Computed values

RhIrCl6 (C2) by r2SCAN+rVV10 -> in-plane me* 5.0 mₑ, electron DOS mass mde 5.7 mₑ, conduction band effective density of states Nc at room temperature 3.4e+20 cm⁻³, energy difference between the first and second conduction bands 0.10 eV, hole effective mass 2.9 mₑ, intralayer hole effective mass 2.6 mₑ
cubic HfO2(111) on a tetragonal ZrO2(101) substrate by r2SCAN+rVV10 -> work of interfacial separation 3.02 J/m², shortest nearest-neighbour distance across the interface 2.07 angstrom, dipole-induced potential shift at the interface 0.176 eV
ordered Ni5Si0.5Ge0.5 (P-1) by HSE06 -> calculated VBM–CBM gap 0.00 eV
CaPd2AsP (I4mm) by r2SCAN -> shortest As–P bond length 2.32 angstrom, shortest Pd–P bond length 2.43 angstrom, shortest Ca–As bond length 3.18 angstrom
NbSiAs (P4/nmm), on the lattice of NbSiSb by r2SCAN -> density of states within about 0.2 eV of the Fermi energy 0.233 states/eV per atom
Sc2AsSe (I41/amd) by r2SCAN -> magnetic moment 0.00 μB/atom
MoCr2Pt8 (C2/m) by r2SCAN -> calculated band gap with SOC 0.00 eV
SnSi5 (I-4m2) by PBEsol on HSE06 bands + spin-orbit coupling (remark: doubtful) -> c-axis hole mobility at room temperature 3886 cm²/(V s), 300 K mobility of holes in the loading direction 3886 cm²/(V s)